First-principles data

[r2SCAN+SOC] Al2CuHf (C2/m): density of states within about 0.4 eV of the Fermi level = 0.353 states/eV per atom
[HSE12] Ga2Al2N3As (P1), Si substituting for As (next to 1 Al and 3 Ga), 1 in 4: density of states within about 0.4 eV of the Fermi level = 0.032 states/eV per atom
[PBEsol] TiSeTe (F-43m), on the lattice of HfSeTe: density of states within about 0.4 eV of the Fermi level = 0.612 states/eV per atom
[HSE06] Nb3HfSi2C6 (P3m1), in the unit cell of HfTi3Si2C6: density of states within about 0.4 eV of the Fermi level = 0.268 states/eV per atom